Computed values

Formula, Space group, Case, Method, "Constant-volume heat capacity at 298 K (r2SCAN, harmonic approximation) [J/(mol K)]", observed
hexagonal niobium aluminum carbide (Nb4AlC2), "P63/mmc, #194", -, "r²SCAN, harmonic, at constant volume", 138.6, -
Ru2O5, C2/c, -, "r²SCAN, harmonic, at constant volume", 126.7, -
monoclinic yttrium thorium tin selenide (Y2Th4SnSe12), "C2/m, #12", -, "r²SCAN+rVV10, harmonic, at constant volume", 458, -
hexagonal Ge3Sb2O9, "P63/m, #176", -, "r²SCAN+rVV10, harmonic, at constant volume", 259, -
orthorhombic barium copper indium sulfide (BaCuInS3), "Cmcm, #63", -, "r²SCAN, harmonic, at constant volume", 141.6, -
alpha-BaCu2S2, -, -, "r²SCAN, harmonic, at constant volume", 118.0, -
tetragonal ThAl12 intermetallic, "I4/mmm, #139", -, "r²SCAN, harmonic, at constant volume", 292, -
tetragonal ordered Mg0.25Zn0.75Se, "I-42m, #121", -, "r²SCAN, harmonic, at constant volume", 47.0, -
tetragonal AgHg2BS4, "I-42m, #121", -, "r²SCAN, harmonic, at constant volume", 174.4, -
Nb2CuZn2Al, C2/m, -, "r²SCAN, harmonic, at constant volume", 137.4, -
SnGe, F-43m, -, "r²SCAN, harmonic, at constant volume", 47.2, -
monoclinic BiAl(BO3)2, "C2, #5", -, "r²SCAN, harmonic, at constant volume", 154, -
trigonal scandium beryllium carbide (ScBe2C2), "P-3m1, #164", at: M, "r²SCAN, harmonic, at constant volume", 80.5, -
orthorhombic hafnium aluminum nitride (Hf3AlN), "Cmcm, #63", -, "r²SCAN, harmonic, at constant volume", 109.0, "Hf3AlN (phase not stated): heat capacity = 124 J/(mol K) (ceramic, 298 K)"
monoclinic MoRu2 intermetallic, "C2/m, #12", -, "r²SCAN, harmonic, at constant volume", 70.2, -
hexagonal zinc beryllium telluride (ZnBe3Te4), "P63mc, #186", -, "r²SCAN, harmonic, at constant volume", 173.6, -
rhombohedral lithium cadmium oxide (Li2Cd2O3), "R-3m, #166", -, "r²SCAN, harmonic, at constant volume", 141.4, -
BaS2, C2/c, element: Ba, "r²SCAN, harmonic, at constant volume", 69.6, -
β-Al2TiO5, "Cmcm, #63", -, "r²SCAN, harmonic, at constant volume", 134.4, heat capacity = 136.4 J/(mol K) (298 K)
Ti7Co16Ge8Bi, Fm-3m, -, "r²SCAN, harmonic, at constant volume", 736, -
tetragonal rubidium hafnium nitride (RbHf2N3), "I4/mmm, #139", -, "r²SCAN, harmonic, at constant volume", 119.4, -
tetragonal ScAsTe, "P4/nmm, #129", -, "r²SCAN+rVV10, harmonic, at constant volume", 71.4, -
Nb2AlB6, P6/mmm, -, "r²SCAN, harmonic, at constant volume", 142.2, -
tetragonal BaPd2Zn2 intermetallic, "I4/mmm, #139", -, "r²SCAN+rVV10, harmonic, at constant volume", 121.0, -
monoclinic ordered Y2Se0.5S2.5, "C2/m, #12", -, "r²SCAN, harmonic, at constant volume", 115.5, -
monoclinic barium tin sulfide (Ba2SnS4), "P21/c, #14", -, "r²SCAN+rVV10, harmonic, at constant volume", 163.1, -
rhombohedral CsBaBi2Nb3O12, "R32, #155", -, "r²SCAN, harmonic, at constant volume", 378, -
tetragonal CoCu3Al4 intermetallic, "P4/mmm, #123", -, "r²SCAN, harmonic, at constant volume", 179.2, -
YMg2, Fd-3m, -, "r²SCAN, harmonic, at constant volume", 70.5, -
trigonal Be10O7N2, "P3m1, #156", -, "r²SCAN, harmonic, at constant volume", 239, -
monoclinic mercury zinc selenide (Hg2ZnSe3), "Cc, #9", -, "r²SCAN+rVV10, harmonic, at constant volume", 144.6, -
orthorhombic KBa2SrPOTe, "Imm2, #44", element: Ba, "r²SCAN+rVV10, harmonic, at constant volume", 166.6, -